First-principles data

| Compound | Space group | Case | Functional | Remark | Result |
|---|---|---|---|---|---|
| hexagonal Mo1 N4 W1 Zn2 | P-6m2 | - | DFT (r2SCAN) | - | electron DOS mass m_de 1.7 m_e; N_c at 300 K 5.7e+19 cm⁻³; E_CB2 − E_CB1 1.02 eV; m_h* 0.75 m_e; effective hole mass for density of states calculations 0.74 m_e; effective density of states in the valence band at 300 K 1.6e+19 cm⁻³ |
| tetragonal Hf1 Sn1 V1 | I4/mmm | - | hybrid DFT (HSE06) | - | lowest optical-branch frequency at the BZ center (negative for an imaginary mode) 77.16 cm^-1 |
| trigonal Cl9 Mn2 Pd1 Rb3 | P-3m1 | - | r²SCAN+U+rVV10 | - | mean Rb Bader volume 27.1 Å3; mean Mn Bader volume 10.7 Å3; mean Pd Bader volume 15.5 Å3; mean Cl Bader volume 28.5 Å3 |
| monoclinic As1 Ge1 Te3 | P2_1/m | - | r²SCAN+rVV10 | - | rms vibrational amplitude of Te in the a direction at 298 K 0.121 angstrom; rms displacement u_rms of Te along [010] at T = 298 K 0.111 angstrom; √⟨u_c²⟩ of Te at 298 K 0.115 angstrom |
| KBr(100)/BaSiN2(010) stack | - | - | r²SCAN+rVV10 | - | interface separation energy 0.399 J m-2; shortest nearest-neighbour distance across the interface 3.04 angstrom; interfacial dipole 1.26 eV |
| Fr2SiTe4 | C2/m | - | r²SCAN+rVV10 | - | Si 3p PDOS per atom integrated over occupied states 2.5; Te 5s PDOS per atom integrated over occupied states 1.8; band center ε_5s − E_VBM of occupied Te states -10.36 eV; Te 5p PDOS per atom integrated over occupied states 4.5; band center ε_5p − E_VBM of occupied Te states -1.71 eV |
| rhombohedral La1 Te2 Y1 | R-3m | - | r²SCAN+rVV10 | - | shear modulus 24.6 GPa; Young's modulus 65.6 GPa; negative ratio of transverse to axial strain 0.33; ρ_calc 6.42 g cm⁻³; modulus of hydrostatic compression 64.5 GPa; universal anisotropy factor A_U 7.5 |
| SiO2 with a MoNi overlayer | - | - | r²SCAN with HSE06 band edges | a learned potential made the glass; doubtful | p-type Schottky barrier 5.003 eV |
| Na6Be8O11 | P-1 | holes | r²SCAN+SOC | - | 300 K Seebeck coefficient when doped to 1e+18 carriers per cubic centimeter 737 uV/K; 300 K Seebeck coefficient when doped to 1e+19 carriers per cubic centimeter 538 uV/K; 300 K Seebeck coefficient when doped to 1e+20 carriers per cubic centimeter 341 uV/K; 300 K Seebeck coefficient when doped to 1e+21 carriers per cubic centimeter 148 uV/K |
| tetragonal Cd1 Pb1 Sb4 Sn2 | I-4 | biaxial ε_∥ = +1.6%, (001) plane | DFT (r2SCAN) | - | DOS within ~0.2 eV of E_F 0.292 states/eV per atom; ΔE vs. the undeformed cell 1.721 meV per atom; mean in-plane normal stress in the tension-positive convention 0.458 GPa |
| SrPbH2O2ClBr | P3m1 | +1.6% uniaxial strain along [11-20] | GLLB-SC | - | theoretical min. direct gap 6.103 eV |
| tetragonal Ba1 Cu1 Li1 O2 | P-4m2 | superlattice with a 2 + 2 repeat | DFT (PBEsol) | - | E_form -1.7 eV per atom |
| VPt3 on AlGaN2(0001) | - | - | DFT (r2SCAN) | - | areal energy density of the interface 1.59 J m-2 |
| orthorhombic B6 Mn2 Sr1 | Immm | - | DFT (r2SCAN) | - | ρλ figure of merit along the worst transport axis 34.2 ×10⁻¹⁶ Ω m² |
| Rb6CuF12 | R-3 | - | DFT (r2SCAN) | - | electron effective mass 17.00 m_e |
| orthorhombic Ba1 Cu1 K2 N6 O12 | Fmmm | - | PBEsol+DMFT | - | maximum PM-phase persistent d-shell moment 0.341 μB; highest instantaneous on-site magnetic moment of the d electrons 0.633 μB |